When orthorhombic La6NiZn5 (space group No. 71) is calculated with r²SCAN, the unit cell volume is 614.4 Å³ and the number of atoms in the cell is 24.